DFT results

Q: What does r2SCAN+rVV10 give for a film of cubic InSb(111)A on hexagonal Al₅C₃N(0001)?
A: The interfacial work of separation is 0.57 J m⁻² and the smallest cross-interface atomic separation is 2.67 angstrom.

Q: What does r2SCAN+rVV10 give for a film of β-SiB₃(010) on trigonal TiS₂(0001)?
A: The interfacial work of separation is 1.07 J m⁻², the smallest cross-interface atomic separation is 2.16 angstrom and the interface dipole potential is -0.37 eV.